At the PBEsol+DMFT level, SrIrNiP2 [I-4m2] (using the CaIrNiP2 cell parameters) shows an electronic specific heat coefficient of 8.775 mJ/(mol K²).

According to r²SCAN, SmPd2Ga [Pnma] has a hull distance of 0.0 meV/atom, a density of states at the Fermi level of 0.48 per eV per atom, a Sommerfeld parameter γ from the bare DOS at E_F of 4.52 mJ/(mol K²) and a mass density of 9.60 g/cc.

At the PBEsol+DMFT level, InZrPd2 [P4/mmm] shows an electronic specific heat coefficient of 5.908 mJ/(mol K²).

At the PBEsol+DMFT level, Fe3TlGe2 [P6/mmm] (remark: not the ground state) shows an electronic specific heat coefficient of 117.12 mJ/(mol K²).

At the r²SCAN level, In3Sn [C2/m] shows a cohesive energy E_c of 2.56 eV/atom, a density of states at the Fermi level of 0.45 per eV per atom, a Sommerfeld parameter γ from the bare DOS at E_F of 4.28 mJ/(mol K²), a mass density of 7.23 g/cc and a formation energy with SOC of 0.059 eV/atom.

At the PBEsol+DMFT level, AuBe5-type HfNi5 shows an electronic specific heat coefficient of 32.988 mJ/(mol K²).

At the r²SCAN level, Mg2InSn3 [Cmmm] shows a hull distance of 129 meV/atom, a cohesive energy E_c of 2.60 eV/atom, a density of states at the Fermi level of 0.42 per eV per atom, a Sommerfeld parameter γ from the bare DOS at E_F of 5.88 mJ/(mol K²), a mass density of 5.84 g/cc and a formation energy with SOC of 0.000 eV/atom.

At the r²SCAN level, Fe2Ni9Ag [P4/mmm] shows a hull distance of 88 meV/atom, a cohesive energy E_c of 4.51 eV/atom, a density of states at the Fermi level of 0.64 per eV per atom, a Sommerfeld parameter γ from the bare DOS at E_F of 18.1 mJ/(mol K²) and a mass density of 9.18 g/cc.